Task: estimate the r2SCAN result for the Ba-Ga-Al compound Ba3Ga4Al4 [Immm].
Answer: energy above hull 38 meV/atom, cohesive energy 3.30 eV/atom and density 4.58 g/cm³

Task: estimate the r²SCAN+rVV10 result for rubidium platinum chloride (Rb2PtCl6) [Fm-3m].
Answer: energy above hull 0.0 meV/atom, cohesive energy 3.29 eV/atom, density 4.05 g/cm³ and formation energy with spin-orbit coupling -1.562 eV/atom
In experiments on Rb2PtCl6 (Fm-3m), the density is 3.94 g/cm³ (290.65 K) and the formation enthalpy is -1245.6 kJ/mol, or -1.4344 eV/atom (298 K).